Simulation summary

| Compound | Space group | Case | Theory | Longest distance from Rb to its first shell of neighbours [Å] | Change in volume [%] |
|---|---|---|---|---|---|
| CsRbLi4BiSb | Pmm2 | at 8 GPa | DFT-HSE06 | 3.688 | -24.73 |